Simulation summary

CuGa$_3$As$_2$Se$_2$ in P-4m2 by MACE-MPA-0 (machine-learned potential) (remark: without LO-TO splitting) → top optical phonon 249 cm⁻¹
K4SeSO6 in P3m1 by DFT-PBEsol (remark: doubtful) → hole mass (harmonic mean over directions) 6.137 m_e
Al$_5$P$_3$S$_3$ in Pmm2 by DFT-r2SCAN (remark: signs depend on the cell's orientation) → second-harmonic coefficient (d32) -10.6 pm/V, second-harmonic coefficient (d31) 9.88 pm/V, second-harmonic coefficient (d33) 3.07 pm/V
Ba$_3$MnO$_5$ in I4/mcm by r2SCAN+U → bulk over shear modulus 2.17, longitudinal sound speed 4.68 km/s, transverse sound speed 2.50 km/s, mean sound speed 2.79 km/s, Debye temperature 321 K, minimum lattice thermal conductivity 0.80 W/(m K)
TlWH2Cl8 in P-1 by r2SCAN+U+rVV10 → mean Bader basin volume (Tl) 30.8 Å³, mean Bader basin volume (W) 11.6 Å³, mean Bader basin volume (H) 3.4 Å³, mean Bader basin volume (Cl) 28.3 Å³
Sn$_5$Te$_4$ in P3m1 by r2SCAN+rVV10 → density 6.33 g/cm³, energy above competing phases 12 meV/atom, cohesive energy 3.28 eV/atom, states at Fermi level 0.03 per eV per atom
melilite-type strontium zinc silicate, hole carriers by HSE06 + SOC → Seebeck coefficient at 600 K (doping 1e+18 per cm³) 698 μV/K, Seebeck coefficient at 600 K (doping 1e+19 per cm³) 499 μV/K, Seebeck coefficient at 600 K (doping 1e+20 per cm³) 303 μV/K, Seebeck coefficient at 600 K (doping 1e+21 per cm³) 124 μV/K
magnesium phosphide in P-3m1 by DFT-r2SCAN → elastic constant (C11) 125 GPa, elastic constant (C12) 56.4 GPa, elastic constant (C13) 30.9 GPa, elastic constant (C33) 111 GPa, elastic constant (C44) 32.6 GPa, elastic constant (C14) -19.3 GPa